r2SCAN gives Ca₃Mg₉Zn₂ [Immm, No. 71] a formation energy of -0.04 eV/atom.
r2SCAN predicts that La2Ni2Ag [Cmmm] has a formation energy of -0.30 eV/atom.
HSE06 gives LuWB₄ [Pbam, No. 55] a formation energy of -0.63 eV/atom.
r2SCAN+rVV10 predicts that Cs₃Rb₂TlCl₆ [C2/m, No. 12] has a formation energy of -2.10 eV/atom.
HSE06 predicts that Ge₅SSe₃Te [R3m, No. 160] has a formation energy of -0.14 eV/atom.
r2SCAN gives SrPtCu₂ [Pmmn, No. 59] a formation energy of -0.39 eV/atom.
r2SCAN gives CsRbAu2 [Fm-3m] a formation energy of -0.33 eV/atom.
r2SCAN predicts that Sc₃WFe₈ [R3m, No. 160] has a formation energy of -0.06 eV/atom.
PBEsol predicts that Ga₃AlAs₂Sb₂ [Cm, No. 8] has a formation energy of -0.18 eV/atom.
r2SCAN predicts that Na₆SbO₅I [F-43m, No. 216] has a formation energy of -1.62 eV/atom.
r2SCAN predicts that BaGeF₆ (barium hexafluorogermanate) [R-3m, No. 166] has a formation energy of -3.37 eV/atom.
r2SCAN+D4 gives In₂AlP₂As [Cm, No. 8] (remark: doubtful: it includes the strain energy of another functional's geometry) a formation energy of -0.46 eV/atom.